DFT results

r²SCAN run on ErAgSi in #189 finished: unit-cell volume (9 atoms) = 174.6 Å³, volume per atom = 19.40 Å³
EAM (force field) run on FeCoPt in #63 finished: unit-cell volume (12 atoms) = 142.1 Å³
optB88-vdW run on As2TeSeCl2 in #2 finished: unit-cell volume = 324.9 Å³, number of atoms in the cell = 12
GFN1-xTB (tight binding) run on PbSi4Ge5 in #119 finished: unit-cell volume = 494.6 Å³, number of formula units Z = 2, volume per atom = 24.73 Å³
SCAN+rVV10 run on GaAuO3 in #65 finished: unit-cell volume (Z = 4) = 227.4 Å³
GGA-PBE run on NaTl in #65 finished: unit-cell volume (Z = 2) = 115.2 Å³, volume per atom = 28.81 Å³
r²SCAN run on NaEuTi2O6 in #1 finished: unit-cell volume = 242.0 Å³, number of formula units Z = 2, volume per atom = 12.10 Å³
HISS run on CdGaAlSeS2Te in P1 finished: unit-cell volume = 180.6 Å³, number of formula units Z = 1
GGA-PBEsol run on Sc4TaP3N2 in #44 finished: unit-cell volume = 295.6 Å³, number of atoms in the cell = 20, volume per atom = 14.78 Å³
GGA-PBEsol run on Cd5Zn2O7 in C2/m finished: unit-cell volume = 336.0 Å³, number of formula units Z = 2
LDA run on AsTe2 in #12 finished: unit-cell volume = 336.6 Å³, number of formula units Z = 4, volume per atom = 28.05 Å³
PET-MAD-S 1.6 (machine-learned potential) run on rock-salt LaS in Fm-3m finished: unit-cell volume = 204.9 Å³, number of atoms in the cell = 8
r²SCAN run on TiW4 in #87 finished: unit-cell volume = 158.3 Å³, number of formula units Z = 2
LDA run on TaVSi4 in P2 finished: unit-cell volume = 237.4 Å³, number of atoms in the cell = 18
r²SCAN run on LiCo2RhO6 in #146 finished: unit-cell volume (hexagonal axes) = 268.8 Å³, number of formula units Z = 3
r2SCAN+U run on Cs2Cu3NiF10 in #2 finished: unit-cell volume = 245.9 Å³, number of atoms in the cell = 16